Simulation summary

Compound & Space group & Case & Method & Remark & Result \\
\hline
La$_3$SiO$_2$N$_3$ & #42 & - & r2SCAN+SOC & - & spin splitting ΔE$_{VB}$ 0.00 meV; spin splitting Δ$_{CB}$ 0.00 meV \\
Ni$_2$SnSb & #187 & - & AM05 & - & DOS near E$_F$ (about ±0.4 eV) 0.505 states/eV per atom \\
Tl2CdTiO4 & Pmn21 & - & r2SCAN+rVV10 & - & distance to the convex hull 65 meV per atom; cohesive energy E$_c$ 4.63 eV atom⁻¹; calculated density 7.06 g/cm³; spin-orbit-corrected formation energy per atom -1.796 eV atom⁻¹ \\
Ho$_4$Sb$_3$ & #220 & - & r2SCAN+rVV10 & - & ⟨V$_{Bader}$⟩(Ho) 18.6 Å³; ⟨V$_{Bader}$⟩(Sb) 37.5 Å³ \\
RbAmTe4 & P4/nbm & - & r2SCAN+rVV10 & - & DOS(E$_F$) (with SOC) 0.81 per eV per atom \\
Th2SbN2 & I4/mmm & - & r²SCAN & - & magnitude of e²qQ/h at the Sb site 476 MHz; Sb NQR frequency ν$_{NQR}$ (highest line) 143 MHz; electric field gradient V$_{zz}$ at N 0.51 ×10²¹ V/m²; asymmetry parameter η of the N EFG tensor 0.00; magnitude of e²qQ/h at the N site 0.250 MHz; N NQR frequency ν$_{NQR}$ (highest line) 0.187 MHz \\
Au$_2$AlSn$_2$ & #36 & - & r²SCAN & - & theoretical band gap with SOC 0.00 eV \\
β-CoO$_2$H & - & - & r2SCAN+U & - & minimum O–H interatomic distance 1.20 angstrom; minimum Co–O interatomic distance 1.90 angstrom \\
ZnTlAlSeTe$_3$ & #1 & - & PBEsol & without LO-TO splitting & maximum zone-center phonon frequency (no LO-TO splitting) 329 cm^-1 \\
In2BiTe & R-3m & - & r²SCAN & - & Δ$_{SC}$ 0.27 meV; relative spread of the superconducting gap 20 %; London length λ$_L$ 43 nm; ξ 480 nm; phonon-enhanced Sommerfeld coefficient 5.8 mJ/(K² mol of formula units); density of states at the Fermi level for both spins 0.37 per eV per atom \\
ordered BaMgTe$_{0.5}$Se$_{1.5}$ & #6 & - & LDA & - & formation energy from the elements -1.57 eV atom⁻¹ \\
Hf$_2$Ni$_3$Cu$_3$ & #155 & - & HSE06 & - & theoretical band gap 0.00 eV \\
anorthite (CaAl2Si2O8) & P-1 & La on Ca's site, site 2i at 0.19 0.08 0.08, in the growth that favours it most & r2SCAN with HSE06 band edges & further charges may be stable & formation energy at the VBM for charge state +1 -4.12 eV \\
MnFe5Al6 & P4/mmm & - & r²SCAN & - & max. atomic moment 2.96 μ_B; saturation magnetic polarisation J$_s$ 0.04 T; absolute spin polarisation at the Fermi level 9 %; energy change from FM to the most stable non-FM ordering -89 meV per magnetic atom \\
Pb4AsP3 & P-3 & temperature: 300 & Boltzmann equation in r2SCAN+rVV10 & - & average lattice thermal conductivity at 300 K from the Boltzmann transport equation with r2SCAN 1.12 W/m·K; 300 K lattice thermal conductivity (LTC) in the lowest-κ direction from r2SCAN Boltzmann transport calculations 0.63 W/m·K; anisotropy factor κ$_{lat}$(max)/κ$_{lat}$(min) at T = 300 K from the BTE with the r2SCAN meta-GGA 2.18; mean relative phonon linewidth at 300 K (BTE, r2SCAN) 1.87 %; ratio of coherence conductivity κ$_c$ to total lattice thermal conductivity κ$_L$ at 300 K (BTE with the r2SCAN functional) 5.25 % \\
BaZn(SeO$_3$)$_2$ & #14 & - & r²SCAN & - & ⟨V$_{Bader}$⟩(Ba) 24.1 Å³; ⟨V$_{Bader}$⟩(Zn) 10.9 Å³; ⟨V$_{Bader}$⟩(Se) 17.1 Å³; ⟨V$_{Bader}$⟩(O) 15.8 Å³ \\
TlNbOBr4 & C2 & at 300 K & r2SCAN+rVV10 & - & lattice thermal conductivity κ$_l$ in the b direction 2.1 W/m·K \\
K$_2$CdZrO$_4$ & #10 & - & r2SCAN+SOC & - & spin splitting ΔE$_{VB}$ 0.00 meV; spin-splitting coefficient α$_{VB}$ 0.00 eV Å; spin splitting Δ$_{CB}$ 0.00 meV; spin-splitting coefficient α$_{CB}$ 0.00 eV Å \\
C$_2$H$_{16}$Ga$_9$N & #4 & - & r2SCAN+D3(BJ) & - & volume 14.0 Å³ per atom \\
C$_4$H$_{10}$N$_2$O$_4$ & #56 & (010) plane strained biaxially by +2%, remaining dimensions unchanged & r2SCAN+D3(BJ)-ATM & doubtful: the cell isn't fully relaxed & theoretical direct gap E$_g$,dir 5.656 eV \\
Ga$_2$AlN$_3$ & #6 & magnesium at the aluminum position (Mg$_{\mathrm{Al}}$) (site 2 of 2), on 1 of 8 sublattice sites & MACE-MPA-0 (machine-learned potential) & - & substitution energy 1.76 eV \\
bixbyite In$_2$O$_3$ & #206 & oxygen–tin complex (O$_{\mathrm{i}}$–Sn$_{\mathrm{In}}$) & HSE06 & - & association energy (energy released on pairing) for Sn$_{\mathrm{In}}^{+1}$ + O$_{\mathrm{i}}^{0}$ ⇌ (Sn$_{\mathrm{In}}$-O$_{\mathrm{i}}$)$^{+1}$ 0.07 eV; association energy (energy released on pairing) for Sn$_{\mathrm{In}}^{+1}$ + O$_{\mathrm{i}}^{-2}$ ⇌ (Sn$_{\mathrm{In}}$-O$_{\mathrm{i}}$)$^{-1}$ 0.88 eV \\
Li$_4$Co$_3$MnO$_8$ & #2 & - & r2SCAN+U & - & minimum Mn–O interatomic distance 1.90 angstrom; minimum Co–O interatomic distance 1.92 angstrom; minimum Li–O interatomic distance 2.01 angstrom \\
IrPdCuGa & #216 & neutral palladium-site vacancy (V$_{\mathrm{Pd}}$), supercell of 32 atoms & GAM & - & DOS near E$_F$ (about ±0.4 eV) 0.461 states/eV per atom \\